DFT results

With r²SCAN+rVV10, we obtain for orthorhombic As6Ba5Ga2 (space group Pbam) a unit cell volume of 800.8 Å³ and a number of formula units Z of 2.
Calculations on monoclinic Ba4BeO5 (space group P2_1) with r2SCAN yield a unit cell volume (20 atoms) of 378.0 Å³.
Calculations on rhombohedral Br3CsSn (space group R3c) with r2SCAN yield a conventional cell volume (hexagonal axes, Z = 6) of 1204 Å³.
Calculations on Ta8NiPt3 (space group P422) with EAM (force field) yield a cell volume V (12 atoms) of 206.4 Å³.
With r²SCANh, we obtain for orthorhombic CrF2 (space group Pbca) a unit-cell volume (12 atoms) of 147.4 Å³.
Calculations on monoclinic Cd4SeTe3 (space group Cm) with bond-order (force field) yield a unit-cell volume of 517.1 Å³, a number of formula units Z of 2 and a volume per atom of 32.32 Å³.
Calculations on TiNH (space group F-43m) with HSE06 yield a cell volume V (12 atoms) of 99.66 Å³ and a volume per atom of 8.305 Å³.
With PBEsol, we obtain for monoclinic AsGa2N (space group Cm) a volume of the unit cell (Z = 6) of 387.2 Å³.